DFT results

According to PBEsol on HSE06 bands+SOC, ordered In0.5Al0.5P0.5As0.5 [No. 156] (ε_[1-100] = -4.5%, uniaxial) (remark: doubtful) has a μ_e along the stress axis at 300 K of 117.6 cm²/(V s).